SrScHf<sub>2</sub>N<sub>4</sub> (001) [Imma, #74] by r2SCAN meta-GGA → specific surface energy 1.02 J/m²
CaY2O4 [Fd-3m], (100) surface by r2SCAN meta-GGA → specific surface energy 1.08 J/m²
CdAl<sub>4</sub>As<sub>4</sub>Se (11-26) [R3m, #160] by r2SCAN+rVV10 → specific surface energy 0.99 J/m²
BaMgAuZn (11-20) [R3m, #160], film thickness 4.7 Å by mBEEF (remark: doubtful: it includes the strain energy of another functional's geometry) → specific surface energy 0.63 J/m²
ScFeCo<sub>2</sub> (01-18) [R-3m, #166] by r2SCAN meta-GGA → specific surface energy 2.24 J/m²
Mg<sub>4</sub>Co<sub>7</sub>Ge (100) [Amm2, #38] by r2SCAN meta-GGA → specific surface energy 1.65 J/m²
Cr<sub>5</sub>Si (131) [Cmmm, #65] by r2SCAN meta-GGA → specific surface energy 2.23 J/m²
C15 HfZn<sub>2</sub> (100) [Fd-3m, #227], outermost layer a half-occupied layer of Hf, subsurface 2 Zn by r2SCAN meta-GGA → specific surface energy 1.88 J/m²
TbGaF4 [Cm], (001) surface by r2SCAN meta-GGA (remark: may be polar) → specific surface energy 1.42 J/m²
Ca<sub>2</sub>Sc<sub>2</sub>InO<sub>2</sub> (110) [I4/mmm, #139] by r2SCAN meta-GGA → specific surface energy 0.73 J/m²
Au<sub>2</sub>ZnGa<sub>2</sub> (10-10) [P6<sub>3</sub>/mmc, #194] by r2SCAN meta-GGA → specific surface energy 0.69 J/m²
MgZnAlO<sub>2</sub>(BO<sub>3</sub>) [Pbam, #55], (201) facet by r2SCAN meta-GGA → specific surface energy 1.09 J/m²
AuNi4Tm [F-43m], (100) surface, terminated by a half layer of Au, with 2 Ni beneath by r2SCAN meta-GGA → specific surface energy 2.03 J/m²
Ca<sub>4</sub>PdAu<sub>2</sub>Ag (11-20) [R-3m, #166], film thickness 10.1 Å by PET-OMat-S (machine-learned potential) → specific surface energy 0.50 J/m²
Sc6Sn2C [Fm-3m], (110) surface, ending in half a plane of Sc over Sc2Sn2C by r2SCAN meta-GGA → specific surface energy 1.31 J/m²
ZrNbO<sub>4</sub> (110) [I4<sub>1</sub>md, #109], outermost layer 2 O, subsurface ZrNb by r2SCAN meta-GGA → specific surface energy 1.12 J/m²
Pr5Sn3 [P63/mcm], (11-22) surface by r2SCAN meta-GGA → specific surface energy 0.86 J/m²
LaZn<sub>3</sub>Al (100) [I4mm, #107], film thickness 8.6 Å by SevenNet-l3i5 (machine-learned potential) → specific surface energy 0.86 J/m²
Ba<sub>3</sub>PbSe<sub>4</sub> (100) [Pm-3m, #221] by r2SCAN+rVV10 → specific surface energy 0.38 J/m²
TmNiSi<sub>2</sub> (111) [Cmcm, #63], spin polarisation off by r2SCAN meta-GGA → specific surface energy 1.61 J/m²
hexagonal Laves phase HfAl<sub>2</sub> (10-11) by r2SCAN meta-GGA → specific surface energy 1.84 J/m²
CsNb<sub>3</sub>O<sub>6</sub> (0001) [P-62m, #189] by r2SCAN+rVV10 (remark: may be polar) → specific surface energy 0.72 J/m²
PbVO<sub>3</sub>(OH) [P-1, #2], (001) facet by r2SCAN+rVV10 → specific surface energy 0.34 J/m²
ordered Rb<sub>0.25</sub>Na<sub>0.75</sub>Li<sub>3</sub>GeO<sub>4</sub> (100) [I4/m, #87] by r2SCAN meta-GGA → specific surface energy 0.99 J/m²